DFT-r2SCAN gives RbLa$_{3}$O$_{4}$Br$_{2}$ [P4/mmm] a ρ of 5.23 g/cm^3, an energy above the convex hull of competing phases of 31 meV atom⁻¹ and a cohesive energy of the solid of 5.86 eV per atom. DFT-r2SCAN gives ZrNi$_{8}$BeSi$_{4}$ [I4/mcm] an average volume per atom of 11.4 Å^3/atom.